When UNaN₂ (#194) is calculated with r²SCAN, the cell volume V is 122.5 Å³, the number of formula units Z is 2 and the volume per atom is 15.31 Å³.

We ran PET-OMat-S (machine-learned potential) on AlGaIn₃Sb₅ (#160) and found that its unit-cell volume (hexagonal axes) is 1018 Å³ and its number of atoms in the cell is 30.

When Al2SbP (I-42d) is calculated with HSE06, the unit cell volume is 392.0 Å³ and the number of formula units Z is 4.

When SiGe (#187) is calculated with GGA-PBE, the volume of the unit cell is 176.6 Å³ and the number of formula units Z is 4.

When Mg₄Be₂Te₃Se₂S (#8) is calculated with GGA-PBEsol, the cell volume is 608.1 Å³ and the number of formula units Z is 2.

When V₂MgCuO₇ (#13) is calculated with r²SCAN, the unit-cell volume (66 atoms) is 815.1 Å³.

We ran r²SCAN0 on MnSn2 (I4/mcm) and found that its volume of the unit cell is 267.7 Å³ and its number of atoms in the cell is 12.

We ran HSE06 on MoSi2-type Au₂Al and found that its unit cell volume (6 atoms) is 98.23 Å³.